First-principles data

- Pt3Fe3V2 (Pmmm, #47): DFT-r2SCAN (remark: doubtful) total magnetic moment per formula unit 3.72 μB
- CoMoP2 (P6_3/mmc, #194): DFT-r2SCAN total magnetic moment per formula unit 0.00 μB
- Pb4Rb3F12 (Im-3, #204): DFT-r2SCAN total magnetic moment per formula unit 0.00 μB
- Cs3LaBi2 (Ibam): r2SCAN+rVV10 total magnetic moment per formula unit 0.00 μB
- Al2Au3Co3 (Fmmm, #69): optB86b-vdW (remark: another spin order may be lower) total magnetic moment per formula unit 2.45 μB
- MoRu4Al3 (P4/mmm): DFT-r2SCAN total magnetic moment per formula unit 0.00 μB
- Hf2NiO6 (P2_1/c, #14): r2SCAN+U total magnetic moment per formula unit 0.00 μB
- vanadium dioxide (VO2) (Pmc2_1, #26): DFT-PBE (remark: not the ground state; doubtful: the cell's symmetry or starting geometry may have kept it from a lower structure) total magnetic moment per formula unit 0.00 μB
- Rb2Nb7O18 (P-3m1): DFT-r2SCAN total magnetic moment per formula unit 0.00 μB
- alpha-bismuth triborate: DFT-r2SCAN total magnetic moment per formula unit 0.00 μB
- Ni5CoRh4 (C2/m, #12): AM05 total magnetic moment per formula unit 5.87 μB
- NiPdLu2Ge2 (Pmmn, #59): DFT-PBE total magnetic moment per formula unit 0.00 μB
- Ga5NiGd (P4/mmm, #123): DFT-r2SCAN total magnetic moment per formula unit 0.00 μB
- ReZnF6 (R-3, #148): DFT-r2SCAN (remark: other calculations of this phase find no net moment) total magnetic moment per formula unit 3.00 μB
- MnFeCo4Ni4 (Pmm2): DFT-r2SCAN (remark: another spin order may be lower) total magnetic moment per formula unit 16.85 μB
- Fe2NbMg (Fm-3m, #225): DFT (LDA) (remark: another spin order may be lower) total magnetic moment per formula unit 0.55 μB